DFT results

According to r2SCAN+rVV10, a Pnma yttrium fluoride (010)/Im$\bar{3}$m tungsten(110) stack (remark: an idealized interface; this method failed its lab check) has a high-frequency (clamped-ion) inverse interface capacitance of -0.1 m²/F and a clamped-ion EOT penalty of 0.0 angstrom. At the r2SCAN+rVV10 level, a R$\bar{3}$c aluminum fluoride (11$\bar{2}$0)/Fm$\bar{3}$m gold(110) stack (remark: an idealized interface; this method failed its lab check) shows a high-frequency (clamped-ion) inverse interface capacitance of 5.2 m²/F and a clamped-ion EOT penalty of 1.8 angstrom.